tetragonal Sr2Pt3AgIn4 (space group No. 115) was studied in r²SCAN, where its unscreened free-carrier plasma energy ħω_p equals 4.56 eV, its minimum unscreened plasma energy over polarizations equals 3.60 eV, its energy of the lowest plasmon mode equals 10.41 eV, its localized surface plasmon resonance quality factor −ε1/ε2 at 633 nm equals 0.70, its solar-weighted absorptance of an optically thick sample equals 32 % and its T_lum (film thickness 10 nm) equals 34 %.
Within r²SCAN, orthorhombic Ca2In (space group No. 62) is found to have an unscreened free-carrier plasma energy ħω_p of 1.99 eV, a minimum unscreened plasma energy over polarizations of 1.66 eV, an energy of the lowest plasmon mode of 10.73 eV, a localized surface plasmon resonance quality factor −ε1/ε2 at 633 nm of 0.37, a solar-weighted absorptance of an optically thick sample of 42 % and a T_lum (film thickness 10 nm) of 32 %.
tetragonal Pd6AlTe (space group No. 123) was studied in r²SCAN, where its unscreened free-carrier plasma energy ħω_p equals 3.19 eV, its minimum unscreened plasma energy over polarizations equals 2.18 eV, its localized surface plasmon resonance quality factor −ε1/ε2 at 633 nm equals 0.13, its solar-weighted absorptance of an optically thick sample equals 39 %, its T_lum (film thickness 10 nm) equals 17 % and its width of the photon-energy range with hyperbolic dispersion equals 0.00 eV.
Within r2SCAN+rVV10, anti-PbO-type cobalt(II) selenide is found to have an unscreened free-carrier plasma energy ħω_p of 2.16 eV, an energy of the lowest plasmon mode of 4.25 eV, a width of the transparency window above the plasmon of 0.00 eV, a solar-weighted absorptance of an optically thick sample of 57 %, a T_lum (film thickness 10 nm) of 41 % and an avg. Im ε_inter for λ from 800 to 2500 nm of 17.
monoclinic Ca3Pd4Zn2 (space group No. 12) was studied in r²SCAN, where its unscreened free-carrier plasma energy ħω_p equals 4.72 eV, its minimum unscreened plasma energy over polarizations equals 3.84 eV, its energy of the lowest plasmon mode equals 7.33 eV, its localized surface plasmon resonance quality factor −ε1/ε2 at 633 nm equals 0.50, its solar-weighted absorptance of an optically thick sample equals 37 % and its T_lum (film thickness 10 nm) equals 42 %.
Within r²SCAN, hexagonal BaAu6Sb4 (space group No. 174) is found to have an unscreened free-carrier plasma energy ħω_p of 3.41 eV, a minimum unscreened plasma energy over polarizations of 2.86 eV, an energy of the lowest plasmon mode of 11.50 eV, a localized surface plasmon resonance quality factor −ε1/ε2 at 633 nm of 0.18, a solar-weighted absorptance of an optically thick sample of 38 % and a T_lum (film thickness 10 nm) of 22 %.
ZrRhZn2 (space group Pmmn) was studied in r²SCAN, where its unscreened free-carrier plasma energy ħω_p equals 4.11 eV, its minimum unscreened plasma energy over polarizations equals 3.59 eV, its energy of the lowest plasmon mode equals 14.92 eV, its solar-weighted absorptance of an optically thick sample equals 46 %, its T_lum (film thickness 10 nm) equals 20 % and its width of the photon-energy range with hyperbolic dispersion equals 0.00 eV.
SrAu4Al (space group Cmcm) was studied in r²SCAN, where its unscreened free-carrier plasma energy ħω_p equals 5.00 eV, its minimum unscreened plasma energy over polarizations equals 4.00 eV, its localized surface plasmon resonance quality factor −ε1/ε2 at 633 nm equals 1.2, its solar-weighted absorptance of an optically thick sample equals 24 %, its T_lum (film thickness 10 nm) equals 29 % and its width of the photon-energy range with hyperbolic dispersion equals 0.00 eV.